compound  symmetry  functional  result
CaIrSn2  Cmcm  r2SCAN  CV,m at 50 K 38.0 J/(mol K); CV,m at 100 K 73.6 J/(mol K); CV,m at 200 K 92.0 J/(mol K); CV,m at 298 K 96.0 J/(mol K); CV,m at 600 K 98.8 J/(mol K); CV,m at 1000 K 99.6 J/(mol K)
BaPdSb  P6_3/mmc  r2SCAN+rVV10  energy above the hull (EAH) 0.0 meV per atom; E_coh 4.17 eV/atom; electronic DOS g(EF) 0.70 per eV per atom; γ_bare 4.92 mJ/(mol K²); ρ 6.81 g cm⁻³; heat of formation with spin-orbit effects included -1.016 eV/atom